Computed values

crystal	symmetry	case	method	result
Sn2P2S6	Pc	-	r2SCAN	largest Pockels coefficient 29.6 pm/V; largest n3r 467 pm/V; largest n3r over the permittivity along the field 16.9 pm/V
Ag3Au4	Immm	-	r2SCAN	nearest neighbours (Ag–Ag) 2.89 Å; nearest neighbours (Au–Au) 2.89 Å
LaCrO4Cl	P2_1/c	-	r²SCAN+U	net moment 0.0 μB per atom
Ti2GeWN6	Pna2_1	-	r2SCAN	density 6.66 g/cm³; cohesive energy 5.86 eV/atom
SrLuCuSe3	Cmcm	-	HSE06	electronic permittivity 6.36; refractive index 2.52; birefringence 0.145; reflectance below the gap 0.187; electronic polarisability 21.8 Å³ per formula unit
Ni3V2Se8	Pbam	-	r2SCAN	r2SCAN gap without the coupling 0.37 eV
La2BiCuS5	Pnma	-	r2SCAN	mean on site force constant (La) 105 N/m; mean on site force constant (Bi) 109 N/m; mean on site force constant (Cu) 53 N/m; mean on site force constant (S) 94 N/m
Au2ZrAl	Fm-3m	-	r2SCAN	permittivity at 633 nm (ε1) -1.5; permittivity at 633 nm (ε2) 22
HfTa3N6	P2_1/m	-	r2SCAN	states at Fermi level with spin-orbit coupling 0.21 per eV per atom; cohesive energy with spin-orbit coupling 7.10 eV/atom
Mg3VO4	P2/c	-	r²SCAN+U and HSE06	static permittivity 9
W2MnB2	P4/mbm	-	r2SCAN	interband ε2 (0.5 eV) 70; interband ε2 (0.75 eV) 44; interband ε2 (1 eV) 42; interband ε2 (1.25 eV) 36; interband ε2 (1.5 eV) 36; interband ε2 (2 eV) 23
P4O7S	P-1	(01-2) surface	r²SCAN+rVV10	surface energy 0.1 J/m²
InGaAlN3	Cm	-0.8% biaxial strain in the (010) plane	PBEsol on HSE06 bands+SOC	electron mobility at 300 K (mean over directions) 974.5 cm²/(V s); electron mobility at 300 K (in the strained plane, on average) 963.9 cm²/(V s); electron mobility at 300 K (normal to the strained plane) 995.8 cm²/(V s); hole mobility at 300 K (mean over directions) 42.44 cm²/(V s); hole mobility at 300 K (in the strained plane, on average) 13.13 cm²/(V s); hole mobility at 300 K (normal to the strained plane) 101.1 cm²/(V s)
NaGaO2	Pnma	(015) surface	r²SCAN+rVV10	surface energy 1.0 J/m²
VSb2 (vanadium diantimonide)	C2/m	-	r2SCAN	energy of formation -0.1 eV per atom
Sr4Cu2O7	P2_1/c	at T = 300 K	r2SCAN	lattice thermal conductivity (a) 4.5 W/(m K); lattice thermal conductivity (b) 3.5 W/(m K); lattice thermal conductivity (c) 3.8 W/(m K)